Calculated properties

| crystal | space group | case | method | result |
|---|---|---|---|---|
| ThGeN | P21/m | - | r2SCAN | Th 6d PDOS at EF (states/eV/Th atom) 0.12; Th 5f PDOS at EF (states/eV/Th atom) 0.14; Ge 4s PDOS at EF (states/eV/Ge atom) 0.025; Ge 4p PDOS at EF (states/eV/Ge atom) 0.61; N 2p PDOS at EF (states/eV/N atom) 0.098 |
| Ca2Ga2SiO6(OH)2 | I-42m | - | r2SCAN | calculated bandgap 4.4 eV |
| ZrZnCu4 | F-43m | keeping the ZrAuCu4 lattice | PET-OMat-S (machine-learned potential) | minimum optical phonon frequency ω_min at the Γ point (imaginary modes negative) 91.16 1/cm |
| CaMg4Ga2 | P42/mnm | - | r2SCAN | g(EF) 0.44 per eV per atom |